With PBE, we obtain for TaSiC₂ in P6₃mc a conventional cell volume (Z = 2) of 99.46 Å³.

With PET-MAD-S 1.6 (machine-learned potential), we obtain for NbPd in P4/mmm a conventional cell volume of 32.24 Å³ and a number of formula units Z of 1.

Calculations on ScRuIn in I4mm with PBEsol yield a conventional cell volume of 105.9 Å³ and a number of formula units Z of 2.

With PBEsol, we obtain for CuAu-ordered InGaP2 in P-4m2 a conventional cell volume of 90.52 Å³ and a number of formula units Z of 1.

With r2SCAN, we obtain for Ca₄Au₂AsP in P2/m a conventional cell volume of 216.6 Å³ and a number of formula units Z of 1.

With r2SCAN, we obtain for CdSnSiGeO7 in P1 a conventional cell volume (Z = 1) of 137.4 Å³ and a volume per atom of 12.49 Å³.

With r2SCAN, we obtain for TiMo₂In in Cmc2₁ a conventional cell volume of 2557 Å³ and a number of atoms in the cell of 144.

With SCAN, we obtain for BeHf in Cmcm a conventional cell volume of 121.3 Å³, a number of formula units Z of 4 and a volume per atom of 15.16 Å³.

With PBEsol, we obtain for CaLaAuGa in F-43m a conventional cell volume (Z = 4) of 393.6 Å³ and a volume per atom of 24.60 Å³.

With r2SCAN, we obtain for Ca₂MgMn₂As₂O₂ in R-3m a conventional cell volume (hexagonal axes) of 432.3 Å³, a number of atoms in the cell of 27 and a volume per atom of 16.01 Å³.

Calculations on delafossite silver indium oxide in R-3m with r2SCAN yield a conventional cell volume (hexagonal axes, Z = 3) of 177.7 Å³.

With mBEEF, we obtain for La₂RhSe in P4/mmm a conventional cell volume of 108.6 Å³ and a number of formula units Z of 1.

With PBEsol, we obtain for beta-tin in I4₁/amd a conventional cell volume of 107.6 Å³ and a number of atoms in the cell of 4.

Calculations on Cs₅Cl₃Br₂ in Cmmm with PBEsol yield a conventional cell volume of 712.9 Å³ and a number of atoms in the cell of 20.

Calculations on ZrTiSi in I4/mmm with LDA yield a conventional cell volume of 199.7 Å³, a number of atoms in the cell of 12 and a volume per atom of 16.64 Å³.

Calculations on Zr2CH in P3m1 with r2SCAN yield a conventional cell volume (4 atoms) of 52.88 Å³.

With r2SCAN, we obtain for MgHfTiO₅ in Cmc2₁ a conventional cell volume of 391.5 Å³ and a number of formula units Z of 4.

Calculations on Sn₂Si₅C in I-4 with PET-MAD-S 1.6 (machine-learned potential) yield a conventional cell volume of 317.6 Å³ and a number of atoms in the cell of 16.

With r²SCAN+rVV10, we obtain for GePo in P2₁3 a conventional cell volume (8 atoms) of 232.5 Å³.

With PBEsol, we obtain for Cs₂Sr₂PBi in P4mm a conventional cell volume of 255.9 Å³ and a number of formula units Z of 1.

With PBEsol, we obtain for trinickel tetrasulfide in Fd-3m a conventional cell volume (Z = 8) of 805.8 Å³.

With r²SCAN+U+rVV10, we obtain for SnVF₄ in Pc a conventional cell volume (72 atoms) of 1040 Å³.

With EAM (force field), we obtain for Co₂AgAl in Fmmm a conventional cell volume (16 atoms) of 226.7 Å³ and a volume per atom of 14.17 Å³.

Calculations on SrMg₂₃O₂₄ in Fmmm with HSE06 yield a conventional cell volume of 1851 Å³ and a number of atoms in the cell of 192.